First-principles data

crystal & space group & theory & result \\
\hline
TlCuPdCl6 & C2, No. 5 & r²SCAN+rVV10 & unit cell volume 468.7 Å³; number of atoms in the cell 18 \\
ordered In0.5Ga0.5As & P3m1, No. 156 & DFT-LDA & unit cell volume 99.04 Å³; number of atoms in the cell 4; volume per atom 24.76 Å³ \\
ordered Sn0.125Ge0.125Si0.75 & Pm, No. 6 & DFT (PBEsol) & volume of the conventional unit cell 174.8 Å³; number of atoms in the cell 8 \\
SrPd2BiP & I4mm, No. 107 & r2SCAN meta-GGA & unit cell volume (10 atoms) 219.2 Å³ \\
AgHg2InTe4 & I-42m & LC-ωPBE & cell volume V (Z = 2) 525.5 Å³ \\
K4Ag2Au2Se3S & Imm2, No. 44 & HSE06 hybrid DFT & volume of the conventional unit cell 655.3 Å³; number of atoms in the cell 24 \\
CdHg3S3Te & R3m & WC & unit cell volume (hexagonal axes, 24 atoms) 660.3 Å³ \\
Hg2SnSiAs4 & I-4, No. 82 & r2SCAN meta-GGA & unit cell volume 420.0 Å³; number of atoms in the cell 16 \\
B3N2P & Cm, No. 8 & DFT (PBEsol) & unit cell volume 182.6 Å³; number of atoms in the cell 24; volume per atom 7.608 Å³ \\
NaCu3S3 & P-31m, No. 162 & r2SCAN meta-GGA & unit cell volume (Z = 2) 251.9 Å³ \\
Hf2N2S & P-3m1, No. 164 & MS2 & conventional cell volume (Z = 1) 69.97 Å³ \\
niobium subcarbide & P-3m1, No. 164 & PET-MAD-S 1.6 (machine-learned potential) & conventional cell volume (3 atoms) 42.53 Å³ \\